* α-Na₂PtO₃: r2SCAN meta-GGA elastic constant (C46) -18.3 GPa
* full-Heusler ScNi₂Sn: r2SCAN meta-GGA elastic constant (C11) 192 GPa, elastic constant (C12) 117 GPa, elastic constant (C44) 79.6 GPa
* Na₂Mg₂FeH₈ in Pbam, No. 55: r2SCAN meta-GGA elastic constant (C11) 74.4 GPa, elastic constant (C12) 20.5 GPa, elastic constant (C13) 14.7 GPa, elastic constant (C22) 85.3 GPa, elastic constant (C23) 28.6 GPa, elastic constant (C33) 130 GPa
* La₂Bi₂O₇ in P2₁, No. 4: r2SCAN meta-GGA elastic constant (C11) 157 GPa, elastic constant (C12) 77.6 GPa, elastic constant (C13) 68.3 GPa, elastic constant (C22) 173 GPa, elastic constant (C23) 88.9 GPa, elastic constant (C33) 163 GPa
* ScHf3Pt4 in Pm: r2SCAN meta-GGA elastic constant (C46) 1.9 GPa
* CaAg₄Al₂ in I4/mmm, No. 139: r2SCAN meta-GGA elastic constant (C11) 127 GPa, elastic constant (C12) 84.0 GPa, elastic constant (C13) 46.4 GPa, elastic constant (C33) 174 GPa, elastic constant (C44) 25.3 GPa, elastic constant (C66) 27.2 GPa
* La₃Pd₂Al₄ in C2/m, No. 12: r2SCAN meta-GGA elastic constant (C46) -1.4 GPa
* farringtonite (trimagnesium phosphate): r2SCAN meta-GGA elastic constant (C11) 208 GPa, elastic constant (C12) 59.7 GPa, elastic constant (C13) 65.4 GPa, elastic constant (C22) 139 GPa, elastic constant (C23) 33.1 GPa, elastic constant (C33) 121 GPa
* filled skutterudite LaCo₄P₁₂: r2SCAN meta-GGA elastic constant (C11) 289 GPa, elastic constant (C12) 85.8 GPa, elastic constant (C44) 112 GPa
* SrRuP in P4/nmm, No. 129: r²SCAN+rVV10 elastic constant (C11) 149 GPa, elastic constant (C12) 48.0 GPa, elastic constant (C13) 18.9 GPa, elastic constant (C33) 43.5 GPa, elastic constant (C44) 16.2 GPa, elastic constant (C66) 85.6 GPa
* Ca₄ZrNb₃N₈ in R3̄m, No. 166: r2SCAN meta-GGA elastic constant (C11) 406 GPa, elastic constant (C12) 94.9 GPa, elastic constant (C13) 97.6 GPa, elastic constant (C33) 384 GPa, elastic constant (C44) 138 GPa, elastic constant (C14) -14.6 GPa
* Mg₆AgAl₂ in P6̄2m, No. 189: r2SCAN meta-GGA elastic constant (C11) 99.6 GPa, elastic constant (C12) 36.1 GPa, elastic constant (C13) 36.4 GPa, elastic constant (C33) 65.8 GPa, elastic constant (C44) 21.5 GPa
* CsIn(HPO₄)₂ in P1̄, No. 2: r2SCAN meta-GGA elastic constant (C24) -14.0 GPa, elastic constant (C25) 0.8 GPa, elastic constant (C26) 6.6 GPa, elastic constant (C34) -6.3 GPa, elastic constant (C35) 3.3 GPa, elastic constant (C36) -0.7 GPa
* CaLa₃Au₂ in Pmc2₁, No. 26: r2SCAN meta-GGA elastic constant (C44) 11.0 GPa, elastic constant (C55) 20.3 GPa, elastic constant (C66) 16.9 GPa
* MoFeAl in I4mm, No. 107: r2SCAN meta-GGA elastic constant (C11) 290 GPa, elastic constant (C12) 84.3 GPa, elastic constant (C13) 143 GPa, elastic constant (C33) 235 GPa, elastic constant (C44) 153 GPa, elastic constant (C66) 117 GPa
* C9H6S2 in P-1: r²SCAN+rVV10 elastic constant (C45) -0.9 GPa, elastic constant (C46) 0.5 GPa, elastic constant (C56) 0.9 GPa
* CuFe5O8 in F-43m: r²SCAN+U elastic constant (C11) 254 GPa, elastic constant (C12) 148 GPa, elastic constant (C44) 79.4 GPa
* YAuOSe in Cmme, No. 67: r2SCAN meta-GGA elastic constant (C11) 180 GPa, elastic constant (C12) 47.2 GPa, elastic constant (C13) 68.6 GPa, elastic constant (C22) 183 GPa, elastic constant (C23) 48.3 GPa, elastic constant (C33) 128 GPa
* FePd₂Cu₂ in C2/m, No. 12: r2SCAN meta-GGA elastic constant (C11) 241 GPa, elastic constant (C12) 170 GPa, elastic constant (C13) 117 GPa, elastic constant (C22) 214 GPa, elastic constant (C23) 142 GPa, elastic constant (C33) 249 GPa
* C₈H₁₀Ag₂N₆O₄S in C2/c, No. 15: r²SCAN+rVV10 elastic constant (C11) 47.3 GPa, elastic constant (C12) 20.0 GPa, elastic constant (C13) 25.8 GPa, elastic constant (C22) 33.0 GPa, elastic constant (C23) 25.0 GPa, elastic constant (C33) 38.7 GPa
* GaAlP2 in R3m: r2SCAN meta-GGA elastic constant (C11) 171 GPa, elastic constant (C12) 53.1 GPa, elastic constant (C13) 42.6 GPa, elastic constant (C33) 182 GPa, elastic constant (C44) 48.1 GPa, elastic constant (C14) -14.8 GPa
* Ag₂MgMnO₄ in P2/m, No. 10: r²SCAN+U elastic constant (C11) 222 GPa, elastic constant (C12) 61.9 GPa, elastic constant (C13) 81.8 GPa, elastic constant (C22) 242 GPa, elastic constant (C23) 81.6 GPa, elastic constant (C33) 429 GPa
* CaV2F12 in P-1: r²SCAN+rVV10 elastic constant (C44) 14.8 GPa, elastic constant (C55) 16.6 GPa, elastic constant (C66) 7.4 GPa, elastic constant (C14) -3.2 GPa, elastic constant (C15) 0.0 GPa, elastic constant (C16) -2.3 GPa
* Bi₂Te in P3̄m1, No. 164: r²SCAN+rVV10 elastic constant (C11) 76.1 GPa, elastic constant (C12) 22.7 GPa, elastic constant (C13) 25.0 GPa, elastic constant (C33) 37.2 GPa, elastic constant (C44) 25.8 GPa, elastic constant (C14) -14.5 GPa